Computed values

crystal & symmetry & system & functional & remark & result & experimental value \\
\hline
Ru9Zn7Sb8 & Fm-3m & - & r²SCAN & - & elastic constant C11 254 GPa; elastic constant C12 96.2 GPa; elastic constant C44 75.2 GPa & - \\
Ca3Ir & Cmcm & - & r²SCAN+rVV10 & - & ε_2 at 3 eV excluding the intraband (Drude) term 7.7; ε_2 at 5 eV excluding the intraband (Drude) term 3.2 & - \\
Ti2Nb2Mo5 & Immm & - & r²SCAN & - & D_calc 8.648 g cm⁻³; mean NN distance 2.718 angstrom; unit-cell parameter a 3.184 angstrom; cell length b 9.570 angstrom; lattice parameter c 9.595 angstrom; Nb–neighbour distance averaged over the 14 closest atoms 2.969 angstrom & - \\
Ba3Sr2InAl5 & P-6m2 & - & r²SCAN & metallic, and in good metals electrons carry most of the heat & bulk/shear modulus ratio 1.62; longitudinal sound velocity v_L 3.76 km/s; transverse sound velocity 2.19 km/s; mean sound speed 2.43 km/s; T_D 229 K; minimum lattice contribution to the thermal conductivity 0.45 W m⁻¹ K⁻¹ & - \\
Cr5Sb4 & I4/m & - & r²SCAN & - & principal EFG component V_zz at the Sb site 8.56 ×10²¹ V/m²; Sb quadrupolar asymmetry parameter η_Q 0.15; magnitude of the Sb quadrupole coupling constant 112 MHz; Sb NQR frequency ν_NQR (highest line) 33.6 MHz & - \\
YPd2 & P6/mmm & - & r²SCAN & - & shortest Pd–Pd distance 2.57 angstrom; shortest Y–Pd distance 3.11 angstrom & - \\
Ba7Se5S & Cmcm & - & r²SCAN+rVV10 & - & mean atomic volume 36.8 Å^3/atom & - \\
La3Fe2O10 & C2/m & - & r²SCAN+U & - & shear modulus μ 46.6 GPa; Young's modulus 124 GPa; Poisson's ratio σ 0.33; D_calc 5.94 g cm⁻³; bulk modulus of elasticity 122 GPa; universal anisotropy index A^U 1.3 & - \\
SiO2(110) (I-42d) on a ZnO(10-10) (P6_3mc) substrate & - & - & r²SCAN+rVV10 & - & work of separation W_sep 0.78 J/m^2; shortest distance across the interface 1.65 angstrom; interface dipole potential 0.45 eV & - \\
IrSbS & Pca2_1 & - & r²SCAN & signs depend on the cell's orientation & piezoelectric tensor component e15 -0.14 C m⁻²; piezoelectric tensor component e24 -0.03 C m⁻²; piezoelectric tensor component e31 -0.05 C m⁻²; piezoelectric tensor component e32 0.02 C m⁻²; piezoelectric tensor component e33 0.18 C m⁻² & - \\
beta-NiC2O4(010) surface & - & terminated by 2 O, with C beneath & r²SCAN+U & - & magnetic moment within the atomic spheres of the uppermost Ni atoms 1.69 μB & - \\
tetragonal AgInS2 & - & holes & r²SCAN + SOC & The undoped crystal's own electrons and holes change the coefficient by 10 μV/K or more up to 10¹⁸ per cm³ at 900 K, and the second set's often at heavier doping and lower temperature too. Those values hang on the gap, and on giving electrons and holes the same relaxation time. r2SCAN usually makes a gap too narrow. HSE06 gives these bands a gap of 1.48 eV & maximum PF/τ at 300 K 10 ×10¹⁰ W/(m K² s); maximum PF/τ at 600 K 31 ×10¹⁰ W/(m K² s); maximum PF/τ at 900 K 48 ×10¹⁰ W/(m K² s) & - \\
ordered In0.75Al0.25Sb & I-42m & magnesium-on-indium substitution (Mg_{In}), 2a position with (x, y, z) = (0, 0, 0) & HSE06 & - & acceptor ionization energy (0/1−) 0.02 eV; transition level ε(0/1−) measured down from the CBM 0.81 eV & - \\
Sr2Ir4AlSi3(101) surface & P-4m2 & terminated by half a plane of Sr, with IrSi beneath and, on the other side, terminated by half a plane of Sr, with IrAl beneath & r²SCAN & - & mean E_surf 1.49 J/m^2; directionally averaged mean tensile surface stress f 2.1 N/m & - \\
La6PtP2S3 & C2/m & - & r²SCAN+rVV10 & - & shear modulus μ 37.6 GPa; Young's modulus 97.5 GPa; Poisson's ratio σ 0.30; D_calc 6.20 g cm⁻³; bulk modulus of elasticity 79.2 GPa; universal anisotropy index A^U 0.59 & - \\
Er/AlAs(001) & - & - & r²SCAN & - & interfacial energy γ -2.81 J/m^2 & - \\
CdGa4As4Se & R3m & oxygen-on-arsenic substitution (O_{As}), Wyckoff 3a (0, 0, 0.05), at the chemical potential limit that most favors the defect & r²SCAN with HSE06 band edges & - & E_form at the VBM (q = +1) 1.46 eV; E_form at the VBM (q = 0) 2.50 eV; E_form at the VBM (q = -1) 3.06 eV & - \\
monoclinic InTaO4(001) surface & - & O-terminated, with O and InTa beneath, from the bulk band edges & r²SCAN & - & surface electron affinity 3.30 eV & - \\
SrWN3 & P1 & absolute temperature 600 K & r²SCAN & - & median group velocity v_g of the heat carriers in the most thermally resistive direction 1.9 km/s; median lifetime of phonons carrying heat along the worst-conducting direction 6.2 ps & - \\
B2 CaCd & Pm-3m & - & G0W0@r²SCAN & - & G0W0 quasiparticle lifetime of electrons 2 eV above the Fermi level 7.0 fs; λ_IMFP of electrons at an energy of 2 eV (G0W0) 3.3 nm; λ_IMFP of electrons at an energy of 5 eV (G0W0) 0.6 nm; G0W0 quasiparticle lifetime of holes 2 eV below the Fermi level 2.3 fs; hot-hole inelastic mean free path λ_h at 2 eV from one-shot GW 1.7 nm & - \\
LiSr3As2H & Pnma & - & r²SCAN shifted to the HSE06 gap & - & calculated absorption onset energy minus bandgap 0.16 eV; direct absorption onset at α = 10 μm⁻¹ 2.67 eV; direct-transition absorption coefficient α(589 nm) 0.00 per μm; theoretical maximum power conversion efficiency of a 0.5 μm thick solar cell from direct absorption 15.3 % & - \\
TiPt2Al2 & Pmmn & - & r²SCAN & - & mean atomic volume 16.6 Å^3/atom & - \\
ScRu2Sn2 & Pmmn & - & r²SCAN & - & unscreened free-carrier plasma energy ħω_p 3.77 eV; minimum unscreened plasma energy over polarizations 2.86 eV; lowest-energy plasmon 15.57 eV; α_s (opaque sample) 46 %; visible light transmission (VLT) through a 10 nm film 33 %; width of the hyperbolic region 0.00 eV & - \\
HfGeTe & P4/nmm & - & HSE06 + SOC & - & undoped electrical conductivity over relaxation time along the a axis at 300 K 380 ×10¹⁸ per Ω m s; undoped electrical conductivity over relaxation time along the a axis at 600 K 380 ×10¹⁸ per Ω m s; undoped electrical conductivity over relaxation time along the a axis at 900 K 370 ×10¹⁸ per Ω m s; ratio of c-axis electrical conductivity to relaxation time at 300 K without doping 35 ×10¹⁸ per Ω m s; ratio of c-axis electrical conductivity to relaxation time at 600 K without doping 35 ×10¹⁸ per Ω m s; ratio of c-axis electrical conductivity to relaxation time at 900 K without doping 35 ×10¹⁸ per Ω m s & - \\
PdO2 & P6_3mc & under biaxial strain of +1% in the (0001) plane & rev-vdW-DF2 & - & lowest optical-branch frequency at the BZ center (negative for an imaginary mode) 35.87 cm^-1; average κ_L at 300 K 166.4 W m⁻¹ K⁻¹; phonon thermal conductivity perpendicular to the c-axis at 300 K 247.8 W m⁻¹ K⁻¹; c-axis component of the lattice thermal conductivity tensor at 300 K 3.533 W m⁻¹ K⁻¹; average lattice thermal conductivity of the isotopically pure crystal at 300 K 199.0 W m⁻¹ K⁻¹ & - \\
SrAg2SnSe4 & I222 & holes & r²SCAN + SOC & The undoped crystal's own electrons and holes change the coefficient by 10 μV/K or more up to 10¹⁸ per cm³ at 300 K, up to 10¹⁹ at 600 K and up to 10¹⁹ at 900 K, and the second set's often at heavier doping and lower temperature too. Those values hang on the gap, and on giving electrons and holes the same relaxation time. r2SCAN usually makes a gap too narrow. HSE06 gives these bands a gap of 0.62 eV & Seebeck coefficient (1e+18 cm⁻³ doping, 300 K) 356 μV/K; Seebeck coefficient (1e+19 cm⁻³ doping, 300 K) 185 μV/K; Seebeck coefficient (1e+20 cm⁻³ doping, 300 K) 56 μV/K & - \\
VCrB2 & Amm2 & - & HSE12s & - & lowest optical-branch frequency at the BZ center (negative for an imaginary mode) 288.1 cm^-1 & - \\
Ag2S3Mo3O16 & C2 & - & GGA-PBEsol & - & mean atomic volume 14.0 Å^3/atom & - \\
Na6(PO4)2·H2O & C2/c & (101) surface, ending in NaO over Na, from the bulk band edges & r²SCAN & - & surface electron affinity 0.48 eV & - \\
NiAu5Pd2 & C222 & - & PBEsol+DMFT & - & maximum long-time d-shell magnetic moment in the paramagnetic phase 0.797 μB; max. d-shell μ_inst 1.039 μB & - \\
Ca4ZrN4(133) surface & P-1 & Ca4ZrN4-terminated, with Ca4ZrN4 beneath, from the bulk band edges & r²SCAN & - & E_vac − E_VBM 2.75 eV & - \\
Nb2N & Pnnm & - & r²SCAN & - & D_calc 8.22 g cm⁻³; E_coh 6.90 eV atom⁻¹; electronic DOS g(E_F) 0.455 per eV per atom & Nb2N (phase not stated): density = 8.31 g/cm³ (X-ray) \\